- C19H13ClF2N2O2 [P-1, No. 2]: r²SCAN+rVV10 field gradient Vzz (Cl) 34.5 ×10²¹ V/m², field gradient's asymmetry (Cl) 0.17, quadrupole coupling size (Cl) 68.2 MHz, highest NQR line (Cl) 34.2 MHz
- TlPt3O4 [Fm-3m, No. 225]: r2SCAN meta-GGA field gradient Vzz (O) -8.09 ×10²¹ V/m², field gradient's asymmetry (O) 0.00, quadrupole coupling size (O) 5.01 MHz, highest NQR line (O) 1.50 MHz
- C17H19NO3 [P2_1, No. 4]: r²SCAN+rVV10 field gradient Vzz (N) -3.41 ×10²¹ V/m², field gradient's asymmetry (N) 0.85, quadrupole coupling size (N) 1.68 MHz, highest NQR line (N) 1.62 MHz
- Ba6S5F [C2/m, No. 12]: r²SCAN+rVV10 field gradient Vzz (F) 0.08 ×10²¹ V/m², field gradient's asymmetry (F) 0.01
- Y2Sc4Ni3C3 [C2/c, No. 15]: r2SCAN meta-GGA field gradient Vzz (Y) 1.62 ×10²¹ V/m², field gradient's asymmetry (Y) 0.03
- K3Na3PbCl8 [R-3m, No. 166]: r²SCAN+rVV10 field gradient Vzz (K) -1.12 ×10²¹ V/m², field gradient's asymmetry (K) 0.77, quadrupole coupling size (K) 1.63 MHz, highest NQR line (K) 0.892 MHz, field gradient Vzz (Na) -0.13 ×10²¹ V/m², field gradient's asymmetry (Na) 0.44
- Li3Cu3Ta2S8 [I222, No. 23]: r2SCAN meta-GGA field gradient Vzz (Ta) 10.2 ×10²¹ V/m², field gradient's asymmetry (Ta) 0.84, quadrupole coupling size (Ta) 782 MHz, highest NQR line (Ta) 155 MHz
- ScHfInAl [P4mm]: r2SCAN meta-GGA field gradient Vzz (Sc) 0.35 ×10²¹ V/m², field gradient's asymmetry (Sc) 0.00, quadrupole coupling size (Sc) 1.88 MHz, highest NQR line (Sc) 0.404 MHz, field gradient Vzz (Hf) 11.2 ×10²¹ V/m², field gradient's asymmetry (Hf) 0.00
- K2LiLuBi2 [Ibam]: r²SCAN+rVV10 field gradient Vzz (Bi) 23.1 ×10²¹ V/m², field gradient's asymmetry (Bi) 0.07, quadrupole coupling size (Bi) 236 MHz, highest NQR line (Bi) 39.3 MHz
- WNiRh2 [Pmmn]: r2SCAN meta-GGA field gradient Vzz (Rh) -3.36 ×10²¹ V/m², field gradient's asymmetry (Rh) 0.08
- Y8AsP3Se4 [R-3m, No. 166]: r2SCAN meta-GGA field gradient Vzz (As) 0.79 ×10²¹ V/m², field gradient's asymmetry (As) 0.00, quadrupole coupling size (As) 5.96 MHz, highest NQR line (As) 2.98 MHz, field gradient Vzz (P) 0.44 ×10²¹ V/m², field gradient's asymmetry (P) 0.32
- BaScZn4 [P6/mmm, No. 191]: r2SCAN meta-GGA field gradient Vzz (Ba) -16.0 ×10²¹ V/m², field gradient's asymmetry (Ba) 0.00, quadrupole coupling size (Ba) 91.3 MHz, highest NQR line (Ba) 45.7 MHz, field gradient Vzz (Sc) 1.20 ×10²¹ V/m², field gradient's asymmetry (Sc) 0.00